| Formula | Symmetry | Theory | Remark | Result |
|---|---|---|---|---|
| intermetallic Ta2Os | P-3m1, No. 164 | OFR2 | - | volume of the conventional unit cell 48.91 Å³; number of atoms in the cell 3 |
| Al4TeSe2S | P3m1 | PET-MAD-S 1.6+D3(BJ) (machine-learned potential) | - | conventional cell volume (8 atoms) 203.5 Å³ |
| Os5ZnB4 | P-6m2 | PBE | - | unit cell volume 112.8 Å³; number of atoms in the cell 10 |
| Ga5PAs2Sb2 | Imm2 | HSE12s | - | conventional cell volume 492.4 Å³; number of formula units Z 2 |
| intermetallic LaMg5Ga2 | Immm, No. 71 | r2SCAN | - | unit-cell volume 368.8 Å³; number of formula units Z 2 |
| BaCu2TiSe4 | Pbcm | HSEsol | - | unit-cell volume 771.8 Å³; number of formula units Z 4 |
| SnSi2N4 | Pm | MACE-MPA-0 (machine-learned potential) | - | conventional cell volume (Z = 2) 173.9 Å³ |
| Pt2Ag2Hg3 | I4/mmm | r2SCAN | - | unit cell volume (14 atoms) 266.7 Å³ |
| intermetallic RhAg2 | I4/mmm, No. 139 | HSEsol | - | cell volume V 94.26 Å³; number of atoms in the cell 6 |
| LaRhSi3 | I4mm | r2SCAN | - | conventional cell volume (10 atoms) 180.0 Å³ |
| intermetallic GdCr6Sn6 | Cmmm, No. 65 | PBE+U | - | cell volume 493.7 Å³; number of formula units Z 2 |
| intermetallic Nb3Mo3RuRh | Pmm2, No. 25 | HSEsol | - | unit-cell volume (Z = 1) 124.4 Å³ |
| CsKTeCl6 | F-43m, No. 216 | PET-OMAD-S+D3(BJ) (machine-learned potential) | - | unit cell volume (Z = 4) 1001 Å³ |
| ordered Si0.5Sn0.5 | Cm, No. 8 | PBEsol | - | cell volume V 427.5 Å³; number of atoms in the cell 16 |
| intermetallic Ni4AuCuSn2 | Amm2, No. 38 | LDA | doubtful: it relaxed to a cell whose proportions differ from the given one's by over 8% | unit cell volume 213.7 Å³; number of atoms in the cell 16 |
| CaSrO4 (calcium strontium oxide) | I422, No. 97 | PBEsol | - | unit cell volume 148.4 Å³; number of formula units Z 2; volume per atom 12.37 Å³ |